Simulation summary

1. La2Ag3AuSn4 (P-4m2): r²SCAN mean Bader basin volume (La) 25.1 Å³, mean Bader basin volume (Ag) 22.7 Å³, mean Bader basin volume (Au) 25.7 Å³, mean Bader basin volume (Sn) 25.5 Å³
2. LaAg9Zn3 (C2/m): r²SCAN resistivity times mean free path along worst axis 15.9 ×10⁻¹⁶ Ω m²
3. CaLaNi6Pt2B2 (P6/mmm): r²SCAN (remark: metallic, and in good metals electrons carry most of the heat) bulk over shear modulus 2.32, longitudinal sound speed 5.19 km/s, transverse sound speed 2.72 km/s, mean sound speed 3.04 km/s, Debye temperature 380 K, minimum lattice thermal conductivity 1.0 W/(m K)
4. α-Y2TiO5, Cl(O), direct coordinates 0.49 0.25 0.11, Wyckoff symbol 4c: r²SCAN with HSE06 band edges (remark: further charges may be stable) emission width at 300 K (hole capture at charge 0) 0.67 eV
5. Zn4B6O13 (I-43m): r²SCAN largest Pockels coefficient 0.15 pm/V, largest n3r 0.81 pm/V, largest n3r over the permittivity along the field 0.11 pm/V, refractive index 1.764 [observed: refractive index = 1.7464 (at 589 nm)]
6. NaCaBi2 (P4/mmm), (111) surface: r²SCAN work function 3.49 eV
7. Rb2LiTlBr5 (Cmc21): r²SCAN+rVV10 field gradient Vzz (Li) 0.096 ×10²¹ V/m², field gradient's asymmetry (Li) 0.39, quadrupole coupling size (Li) 0.093 MHz, highest NQR line (Li) 0.048 MHz, field gradient Vzz (Tl) -10.1 ×10²¹ V/m², field gradient's asymmetry (Tl) 1
8. α-FeP4 (P21/c), Se on P's site, site 4e at 0.07 0.72 0.86, in the growth that favours it most: r²SCAN with HSE06 band edges (remark: further charges may be stable) formation energy with Fermi level in mid gap 0.83 eV
9. V5GaSn2 (I4/mcm): r²SCAN mean Bader basin volume (V) 13.1 Å³, mean Bader basin volume (Ga) 17.8 Å³, mean Bader basin volume (Sn) 24.2 Å³
10. NaScTe2 (R-3m): r²SCAN density 4.631 g/cm³, mean distance to the nearest neighbour 3.016 Å, lattice constant a 4.236 Å, lattice constant c 22.37 Å, mean distance from the Sc site to its 6 nearest neighbours 2.952 Å
11. YPdGe2 (R-3m): HSEsol density of states within about 0.2 eV of the Fermi level 0.263 states/eV per atom, mean Fermi velocity 7.140 10⁵ m/s
12. Zr2ZnGa9 (P4/mmm): r²SCAN permittivity at 633 nm (ε1) -16, permittivity at 633 nm (ε2) 33
13. PaO2Cl (Cmcm): r²SCAN shifted to the HSE06 gap+SOC onset of direct absorption at 1 per μm 4.17 eV, computed onset above band gap 0.28 eV, onset of direct absorption at 10 per μm 4.41 eV, direct absorption at 589 nm 0.00 per μm, efficiency of an ideal solar cell 0.5 μm thick by direct absorption 0.0 %
14. A-site-ordered perovskite NdCu3Ru4O12: r²SCAN mean spins with what they induce (Cu) 0.72 μB, mean spins with what they induce (Ru) 1.75 μB
15. CrIrF6 (R-3): r²SCAN+U and HSE06 strongest infrared line 537 cm-1, strongest infrared line's intensity 1589 km/mol, total infrared intensity 2735 km/mol, highest polar longitudinal frequency 674 cm-1
16. Pb10Mg2Te5Se6S (I4mm): PET-OMat-S (machine-learned potential) volume 31.0 Å³ per atom